| Compound | Symmetry | Functional | Colour parameter L* | CIELAB a* | CIE 1976 b* coordinate | Chroma C* |
|---|---|---|---|---|---|---|
| La$_6$RuIr$_2$Cl$_3$ | C2/m | r2SCAN+rVV10 | 63 | 5 | -4 | 6 |
| LaAuCd | P-62m | r2SCAN meta-GGA | 81 | 1 | 9 | 9 |
| La$_3$Y$_2$Au$_3$ | Immm | r2SCAN meta-GGA | 81 | -5 | 1 | 5 |
| Zr$_2$MoPt | P4/mmm | r2SCAN meta-GGA | 80 | -1 | -2 | 2 |
| CaRh4In3 | P4/mmm | r2SCAN meta-GGA | 77 | 2 | 2 | 3 |
| Ba2Pd4AlSn | P-3m1 | r2SCAN meta-GGA | 73 | 2 | 0.00 | 2 |
| HoCoGa$_5$ | P4/mmm | r2SCAN meta-GGA | 78 | 0.00 | -7 | 7 |
| Sc3Pd2Zn | P4/mmm | r2SCAN meta-GGA | 72 | 9 | 16 | 18 |